Calculated properties

With PBEsol+DMFT, we obtain for tetragonal NbAu4 (space group I4/mmm, No. 139) an electronic specific-heat coefficient γ of 6.435 mJ/(mol K²). With PBEsol+DMFT, we obtain for the hexagonal Sc6MnAs2(10-10) surface (space group P-62m, No. 189) (film thickness 6.2 Å) an electronic specific-heat coefficient γ of 30.195 mJ/(mol K²). Calculations on Rb2PdPtO4 (space group Amm2) (-2.4% biaxial strain in the (100) plane) with PBEsol+DMFT yield an electronic specific-heat coefficient γ of 29.312 mJ/(mol K²). With PBEsol+DMFT, we obtain for the (110) surface of TiCoNiCu (space group P4mm) (4.2 Å film) an electronic specific-heat coefficient γ of 9.436 mJ/(mol K²). Calculations on D019 Fe3Ga (space group P63/mmc) (+2% uniaxial strain along [0001]) with PBEsol+DMFT yield an electronic specific-heat coefficient γ of 85.08 mJ/(mol K²). With PBEsol+DMFT, we obtain for orthorhombic Sr2IrRuFe2Ge4 (space group C222, No. 21) an electronic specific-heat coefficient γ of 76.81 mJ/(mol K²). Calculations on monoclinic TaMo2CN2 (space group Cm, No. 8) with PBEsol+DMFT yield an electronic specific-heat coefficient γ of 5.088 mJ/(mol K²). Calculations on AgNi2Pd2Sn (space group Imm2) with PBEsol+DMFT yield an electronic specific-heat coefficient γ of 39.360 mJ/(mol K²). With PBEsol+DMFT, we obtain for A15 V3Sn an electronic specific-heat coefficient γ of 20.932 mJ/(mol K²). Calculations on VSe2 (space group Cmcm) with PBEsol+DMFT yield an electronic specific-heat coefficient γ of 17.127 mJ/(mol K²). Calculations on beta-dichromium nitride (Cr2N) (space group P-31m, No. 162) (at a pressure of 8 GPa) with PBEsol+DMFT yield an electronic specific-heat coefficient γ of 11.790 mJ/(mol K²). Calculations on monoclinic LaPdPtGe2 (space group C2, No. 5) with PBEsol+DMFT yield an electronic specific-heat coefficient γ of 5.395 mJ/(mol K²). With PBEsol+DMFT, we obtain for orthorhombic Ni3GeSe4 (space group Fmm2, No. 42) an electronic specific-heat coefficient γ of 21.096 mJ/(mol K²). With PBEsol+DMFT, we obtain for HfTiSi (space group I4/mmm) an electronic specific-heat coefficient γ of 8.328 mJ/(mol K²). Calculations on monoclinic Co3NiAg2Al15 (space group Cm, No. 8) with PBEsol+DMFT yield an electronic specific-heat coefficient γ of 37.53 mJ/(mol K²). With PBEsol+DMFT, we obtain for the hexagonal Co3PtNi3(0001) surface (space group P63/m, No. 176) (film thickness 4.1 Å) an electronic specific-heat coefficient γ of 266.91 mJ/(mol K²). Calculations on MoBr4 (space group C2/m) (+0.8% uniaxial strain along [001]) with PBEsol+DMFT yield an electronic specific-heat coefficient γ of 23.700 mJ/(mol K²). With PBEsol+DMFT, we obtain for CoNiP (space group P4/nmm) (-1.5% biaxial strain in the (100) plane) an electronic specific-heat coefficient γ of 1.437 mJ/(mol K²). With PBEsol+DMFT, we obtain for tetragonal VCrPt2 (space group P4/mmm, No. 123) (1/1 superlattice) an electronic specific-heat coefficient γ of 28.472 mJ/(mol K²). Calculations on tetragonal Co2PdNi2 (space group I4/mmm, No. 139) with PBEsol+DMFT yield an electronic specific-heat coefficient γ of 144.00 mJ/(mol K²). With PBEsol+DMFT, we obtain for tetragonal Ni2Al (space group I4/mmm, No. 139) an electronic specific-heat coefficient γ of 6.258 mJ/(mol K²). Calculations on MoPt3 (space group Pm-3m) (+1.5% biaxial strain in the (001) plane, other dimensions held) with PBEsol+DMFT yield an electronic specific-heat coefficient γ of 24.168 mJ/(mol K²). Calculations on tetragonal La2Ir3RhGe4 (space group P-4m2, No. 115) with PBEsol+DMFT yield an electronic specific-heat coefficient γ of 15.78 mJ/(mol K²). Calculations on the (101) surface of Sc4TiIn5 (space group P4/mmm) (9.3 Å film) with PBEsol+DMFT yield an electronic specific-heat coefficient γ of 29.83 mJ/(mol K²).